Simulation summary

Crystal & Symmetry & System & Method & Remark & Result \\
\hline
GaTa$_{2}$B & P6$_{3}$/mmc & - & DFT (r2SCAN) & - & position of the reflectivity dip 440 nm; R$_{min}$ at the reflectivity dip 43 % \\
Ga$_{5}$CoNb & P4/mmm & - & DFT (r2SCAN) & - & DOS at E$_{F}$ 0.42 per eV per atom \\
Al$_{20}$V$_{2}$Sc & Fd$\bar{3}$m & - & DFT (r2SCAN) & - & shear modulus μ 60.7 GPa; Young's modulus 152 GPa; Poisson ratio 0.25; theoretical density 3.10 g/cm³; incompressibility K 103 GPa; universal anisotropy index A^U 0.10 \\
AuFeMn$_{2}$N & P4/mmm & - & r2SCAN with spin–orbit coupling & - & nitrogen orbital moment m$_{orb}$ for S ∥ c -0.002 μB \\
CoMgSc$_{4}$ & F$\bar{4}$3m & - & DFT (r2SCAN) & - & Co magnetic moment -0.40 μB \\
SnPb12Si & R3m & - & DFT-LDA & - & calculated band gap 0.0 eV \\
Cu$_{2}$KCs$_{3}$Cl$_{6}$ & P$\bar{3}$m1 & - & hybrid DFT (HSE06) & - & calculated smallest valence-to-conduction band separation at the same k-point 3.71 eV; calculated SOC-corrected band gap 3.64 eV \\
InTiPt$_{2}$ & Pmmn & - & DFT (r2SCAN) & - & 450 nm reflectance 50 %; 550 nm reflectance 48 %; 633 nm reflectance 51 %; 650 nm reflectance 52 % \\
Mn$_{2}$NbTi$_{2}$ & Cmcm & - & DFT (r2SCAN) & - & V$_{zz}$ at the Nb nucleus -4.10 ×10²¹ V/m²; EFG asymmetry (Nb) 0.07; absolute value of the nuclear quadrupole coupling constant of niobium 31.7 MHz; highest Nb NQR frequency 5.29 MHz \\
CrMnFe & P3m1 & - & DFT (r2SCAN) & - & lightness in the CIE L*a*b* color space 80; CIELAB a* 0.00; b* 1; CIELAB chroma 1 \\
In$_{7}$Ba & P4/mmm & - & DFT (r2SCAN) & metallic, and in good metals electrons carry most of the heat & ratio of bulk to shear moduli (K/G) 2.97; longitudinal sound velocity v$_{L}$ 2.98 km/s; transverse speed of sound 1.44 km/s; Debye-averaged speed of sound 1.62 km/s; Debye temperature 155 K; κ$_{min}$ 0.34 W/mK \\
Rb$_{2}$Se$_{2}$ & P$\bar{6}$2m & P substituting for Se, crystallographic site 2e, x/a = 0, y/b = 0, z/c = 0.3 & r2SCAN+rVV10 with HSE06 band edges & - & no-phonon line energy for hole trapping by the defect in charge state -1 1.55 eV; Franck-Condon shift d$_{FC}$ for capture of a hole by a center of charge -1 0.52 eV; mean energy of the phonons coupled to hole capture by a centre of charge -1 23 meV; lower bound on the HR factor for hole capture at charge -1 22.5; classical barrier for nonradiative hole capture in charge state -1 0.51 eV; peak photon energy emitted if hole capture by the -1 charge state is radiative 1.03 eV \\